Simulation summary

When orthorhombic InScZn2 (space group Ama2) is calculated with DFT (r2SCAN), the number of electrons in occupied 5p states per In atom is 2.9 and the In 5p-band center vs. EF (occupied states) is -3.36 eV.

When monoclinic Au2La6Pd (space group P2_1/c) is calculated with DFT (r2SCAN), the number of electrons in occupied 5d states per Au atom is 9.5 and the Au 5d-band center vs. EF (occupied states) is -5.10 eV.

When hexagonal IrSn (space group P6/mmm) is calculated with DFT (r2SCAN), the number of electrons in occupied 5d states per Ir atom is 8.2, the Ir 5d-band center vs. EF (occupied states) is -2.95 eV, the number of electrons in occupied 5s states per Sn atom is 1.4, the Sn 5s-band center vs. EF (occupied states) is -8.27 eV, the number of electrons in occupied 5p states per Sn atom is 2.5 and the Sn 5p-band center vs. EF (occupied states) is -4.23 eV.

We ran DFT (r2SCAN) on hexagonal Ga3NO3 (space group P-6) and found that its number of electrons in occupied 2p states per N atom is 4.4 and its centroid of the occupied N 2p PDOS (E_VBM = 0) is -2.06 eV.

We ran DFT (r2SCAN) on orthorhombic Al6MgSc5 (space group Immm) and found that its number of electrons in occupied 3d states per Sc atom is 2.0, its Sc 3d-band center vs. EF (occupied states) is -1.89 eV, its number of electrons in occupied 3p states per Al atom is 2.4 and its Al 3p-band center vs. EF (occupied states) is -2.81 eV.

We ran DFT (r2SCAN) on orthorhombic AlAu8In2 (space group Immm) and found that its number of electrons in occupied 5d states per Au atom is 9.7, its Au 5d-band center vs. EF (occupied states) is -4.81 eV, its number of electrons in occupied 5s states per In atom is 1.3, its In 5s-band center vs. EF (occupied states) is -6.28 eV, its number of electrons in occupied 5p states per In atom is 2.4 and its In 5p-band center vs. EF (occupied states) is -3.96 eV.

When triclinic C4H10DyN3O12 (space group P-1) is calculated with r2SCAN+rVV10, the number of electrons in occupied 2p states per N atom is 2.3, the centroid of the occupied N 2p PDOS (E_VBM = 0) is -7.54 eV, the number of electrons in occupied 1s states per H atom is 0.5 and the centroid of the occupied H 1s PDOS (E_VBM = 0) is -6.04 eV.

We ran DFT (r2SCAN) on tetragonal C2MnRuY (space group I-4m2) and found that its number of electrons in occupied 2p states per C atom is 3.3 and its C 2p-band center vs. EF (occupied states) is -4.59 eV.